DFT results

(10-11)-oriented Co₃GaGe₂Sc₃ surface (space group P-62m) / DFT-r2SCAN / E_surf: 1.80 J m⁻²
CsPuBr2Cl6 (space group P-1) / r2SCAN+rVV10 / formation energy: -1.57 eV/atom
Al₂CaCu₅ (space group Immm) / DFT-r2SCAN / interband ε2 at 0.5 eV: 108 / interband ε2 at 0.75 eV: 65 / interband ε2 at 1 eV: 40 / interband ε2 at 1.25 eV: 26 / interband ε2 at 1.5 eV: 18 / interband ε2 at 2 eV: 6.0
CrFe₃Ti₄ (space group P4/mmm) / DFT-r2SCAN / electric field gradient (EFG) Vzz at chromium nuclei: 3.20 ×10²¹ V/m² / Cr-site field-gradient asymmetry parameter: 0.00 / magnitude of the Cr quadrupole coupling constant: 11.6 MHz / highest ν_NQR(Cr): 5.80 MHz
P2₁/c As₂Se₃(010) with a F-43m BN(110) overlayer / r2SCAN+rVV10 with HSE06 band edges / valence band discontinuity ΔEv (positive if higher in BN): -1.96 eV / conduction band discontinuity ΔEc (positive if higher in BN): 1.87 eV
CaF₆W (space group Fm-3m) / PET-MAD-S 1.6 (machine-learned potential) / GH: 23.17 GPa / Young's modulus E in the Hill approximation: 61.96 GPa / ν (Hill average): 0.337
AlGa₃O₈Zn₂ (space group R-3m) / B1WC / calculated energy band gap: 4.43 eV
CuScSe₂ (space group C2/m) / DFT-r2SCAN / maximum phonon frequency: 296 cm⁻¹ / highest zone-center longitudinal optical phonon frequency: 293 cm⁻¹ / ⟨ωph⟩: 152 cm⁻¹ / Debye characteristic temperature from the first moment of the phonon spectrum: 292 K / largest phonon band gap: 0 cm⁻¹ / zero-point energy: 28.3 meV atom⁻¹
MnF3 (space group P-1) / r2SCAN+U / elastic constant C11: 52.4 GPa / elastic constant C12: 30.4 GPa / elastic constant C13: -20.3 GPa / elastic constant C22: 76.7 GPa / elastic constant C23: -2.5 GPa / elastic constant C33: 103 GPa
La3CuSiSe7 (space group P63), F on Se's site, site 6c at 0.11 0.58 0.73 / r2SCAN+rVV10 with HSE06 band edges / transition level (+/−) above Ev: 1.74 eV / transition level (+/−) below Ec: 0.54 eV
CrTi (space group P6₃/mmc) / DFT-r2SCAN / real part ε1 of the complex permittivity for 633 nm light: 4.6 / imaginary part of the relative permittivity at 633 nm: 28
Tl2SrPbSi2Te6 (space group P-31c) / DFT-HSE06 / calculated min. direct gap: 1.66 eV
orthorhombic holmium manganite / r2SCAN+U / elastic constant C11: 247 GPa / elastic constant C12: 159 GPa / elastic constant C13: 112 GPa / elastic constant C22: 297 GPa / elastic constant C23: 129 GPa / elastic constant C33: 280 GPa
(1 0 1)-oriented AlDyPt surface (space group Pnma) / DFT-r2SCAN / E_surf: 1.36 J m⁻²
C₁₁H₁₃BrN₂O₂S₂ (space group P-1) / r2SCAN+rVV10 / nearest-neighbour bond length d(H–N): 1.03 Å / nearest-neighbour bond length d(C–H): 1.08 Å / nearest-neighbour bond length d(C–N): 1.29 Å / nearest-neighbour bond length d(C–O): 1.34 Å / nearest-neighbour spacing d(C–C): 1.38 Å / nearest-neighbour bond length d(C–S): 1.67 Å
ordered AlAs₀.₂Sb₀.₈ (space group I-4m2) / DFT-r2SCAN / V/N: 28.1 Å³ per atom